Simulation summary

* LaMg3Bi3 (space group R-3): r2SCAN+rVV10 occupied Bi 6p band center relative to the valence band maximum -1.92 eV
* CsFe(CO3)2 (space group R-3, #148): HSE06 magnitude of the largest Fe magnetic moment within atomic spheres 4.11 μ_B
* Cr3PtN (space group P-4m2, #115): SevenNet-l3i5 (machine-learned potential) (remark: doubtful) atomic volume 11.3 Å³/atom
* LiAlW4Si7N16 (space group R-3m): r²SCAN theoretical bandgap energy 1.97 eV
* Fe2CoRu (space group F-43m, #216): r²SCAN maximum local moment m_max 3.08 μ_B, saturation magnetization 2.14 T, absolute DOS spin polarization at EF 34 %, lowest energy among non-FM spin configurations, referenced to FM 160.7 meV per magnetic atom
* LaYMo2N6 (space group Amm2, #38), -1.5% isotropic strain within the (010) plane: r²SCAN atomic volume 14.1 Å³/atom
* Cs2HgSiSe4 (space group I-42m): r²SCAN formation energy per atom -0.91 eV atom⁻¹
* ErH3 (space group P-3c1), holes: HSE06 max. power factor/τ (T = 300 K) 2.4 ×10¹⁰ W/(m K² s), max. power factor/τ (T = 600 K) 6.7 ×10¹⁰ W/(m K² s), max. power factor/τ (T = 900 K) 12 ×10¹⁰ W/(m K² s)